Computed values

Task: estimate the a learned potential, quasi-harmonic to first order, at constant pressure, on a structure that the potential relaxed and DFT didn't result for ScZr₃Nb₂Sn₃ [No. 193].
Answer: heat capacity at constant pressure at 300 K by a learned potential 216.9 J/(mol K)

Task: estimate the GGA-PBEsol result for CaAl2Si2-type BaCd₂As₂.
Answer: lowest optical phonon at the zone centre (negative if imaginary) 54.68 cm⁻¹, mean linear thermal expansion coefficient at 300 K 14.28 10⁻⁶/K, thermal expansion coefficient across the c axis at 300 K 12.03 10⁻⁶/K, thermal expansion coefficient along the c axis at 300 K 18.80 10⁻⁶/K, mean Grüneisen parameter at 300 K 1.462 and heat capacity at constant pressure at 300 K 123.55 J/(mol K)

Q: What does PBEsol, harmonic give for CaPt [No. 221]?
A: The ratio of the lowest phonon gap's upper edge to its lower (1 if there is no gap) by PBEsol is 1.79, the zero-point energy by PBEsol is 23.8 meV per atom and the vibrational entropy at 298 K by PBEsol is 85.2 J/(mol K).

Task: estimate the GGA-PBEsol result for CaB2SnO6 [R-3].
Answer: lowest optical phonon at the zone centre (negative if imaginary) 164.0 cm⁻¹, mean linear thermal expansion coefficient at 300 K 5.431 10⁻⁶/K, mean Grüneisen parameter at 300 K 0.789, heat capacity at constant pressure at 300 K 161.0 J/(mol K) and entropy at 298.15 K 152.3 J/(mol K)